Computed values

Al10TiW (No. 149), (0001) plane strained biaxially by +1.5%
functional: PBEsol+DMFT
electronic specific-heat coefficient γ: 18.90 mJ/(mol K²)

Pd3Ga (Pm-3m)
functional: PBEsol+DMFT
electronic specific-heat coefficient γ: 7.068 mJ/(mol K²)

ScRhAuSn (I-4m2)
functional: PBEsol+DMFT
electronic specific-heat coefficient γ: 5.328 mJ/(mol K²)

Mo2O3 (R-3c)
functional: PBEsol+DMFT
electronic specific-heat coefficient γ: 1.235 mJ/(mol K²)